Calculated properties

ScU3Cu8Si8 [I4mm], +4.5% biaxial strain in the (001) plane, other dimensions held by PBEsol → magnetic moment 0.33 μB per atom
Fe2VNb [P4/mmm, no. 123] by r2SCAN → magnetic moment 0.59 μB per atom
RuMn3Ti4 [P4/mmm, no. 123] by r2SCAN → magnetic moment 0.32 μB per atom
Na3MnBO7P [P2_1/m, no. 11] by r2SCAN+U → magnetic moment 0.00 μB per atom
Sc4ZnGa3 [Amm2] by r2SCAN (remark: the magnetic order is undecided) → magnetic moment 0.17 μB per atom
Bi2ZnZr [C2/m, no. 12] by r2SCAN+rVV10 → magnetic moment 0.00 μB per atom
Cr2GeVTe6 [R3] by r2SCAN+rVV10 → magnetic moment 0.74 μB per atom
TiMnLaGe2 [I-4m2, no. 119] by BEEF-vdW (remark: doubtful) → magnetic moment 0.33 μB per atom
Bi2NiSiS6 [P-1] by r2SCAN+rVV10 → magnetic moment 0.00 μB per atom
Co4Eu2GeP3 [P4mm, no. 99] by r2SCAN (remark: the magnetic order is undecided) → magnetic moment 0.31 μB per atom
Cu4Pt7Fe [C2/m, no. 12] by r2SCAN → magnetic moment 0.40 μB per atom
BeScSi [P6_3/mmc, no. 194] by r2SCAN → magnetic moment 0.00 μB per atom
Te [P3_121, no. 152] by r2SCAN → magnetic moment 0.00 μB per atom
UBN [Cmcm, no. 63] by r2SCAN → magnetic moment 0.00 μB per atom
Sn3Cd2ZnV [C2/m, no. 12] by PBEsol (remark: not the ground state) → magnetic moment 0.21 μB per atom
Ni6Mg2B [Fm-3m, no. 225] by r2SCAN → magnetic moment 0.06 μB per atom